HfPd2Cu (P4/mmm), (110) surface, 7.1 Å film; PET-OMat-S (machine-learned potential); surface energy: 1.4 J/m²
hexagonal Ni2SrGe(11-24) surface (P6_3/mmc, #194), no spin; GGA-PBEsol; surface energy: 1.2 J/m²